DFT results

r2SCAN+rVV10 gives C2/m MnPS3(001) covered by Fd-3m TiW(100) [bcc (100)] (remark: this method failed a lab check: work of separation) an interface separation energy of 3.00 J/m^2.